Computed values

## AuInTe2 (I-42m)
r2SCAN results
NLO coefficient d_powder: 53.4 pm/V
maximum second-order NLO coefficient d for co-polarized fundamental and SH waves: 73.0 pm/V
Miller δ: 0.122 pm/V

## ordered CuGa0.5Al0.5Se2 (I-4)
r2SCAN results
NLO coefficient d_powder: 23.0 pm/V
maximum second-order NLO coefficient d for co-polarized fundamental and SH waves: 31.5 pm/V
Miller δ: 0.064 pm/V

## YInS3 (Ama2)
r2SCAN results
NLO coefficient d_powder: 8.66 pm/V
maximum second-order NLO coefficient d for co-polarized fundamental and SH waves: 12.8 pm/V
Miller δ: 0.128 pm/V

## Mg3In2Se6 (R3)
r2SCAN results
NLO coefficient d_powder: 12.0 pm/V
maximum second-order NLO coefficient d for co-polarized fundamental and SH waves: 18.9 pm/V
Miller δ: 0.148 pm/V

## BaAl2Sb2O7 (R32)
r2SCAN results
NLO coefficient d_powder: 1.64 pm/V
maximum second-order NLO coefficient d for co-polarized fundamental and SH waves: 2.38 pm/V
Miller δ: 0.143 pm/V

## La3NbO7 (C2221)
r2SCAN results
NLO coefficient d_powder: 0.02 pm/V
maximum second-order NLO coefficient d for co-polarized fundamental and SH waves: 0.03 pm/V
Miller δ: 0.001 pm/V

## BrCl (bromine monochloride) (Cmcm)
r²SCAN+rVV10 results
NLO coefficient d_powder: 0.00 pm/V
maximum second-order NLO coefficient d for co-polarized fundamental and SH waves: 0.00 pm/V

## TeO2 (tellurium dioxide) (Fdd2)
r2SCAN results
NLO coefficient d_powder: 4.00 pm/V
maximum second-order NLO coefficient d for co-polarized fundamental and SH waves: 6.25 pm/V
Miller δ: 0.102 pm/V

## Zn5Se4S (R3m)
r2SCAN results
NLO coefficient d_powder: 16.5 pm/V
maximum second-order NLO coefficient d for co-polarized fundamental and SH waves: 23.4 pm/V
Miller δ: 0.117 pm/V

## Ta12MoO33 (C2)
r2SCAN results
NLO coefficient d_powder: 0.57 pm/V
maximum second-order NLO coefficient d for co-polarized fundamental and SH waves: 0.78 pm/V
Miller δ: 0.013 pm/V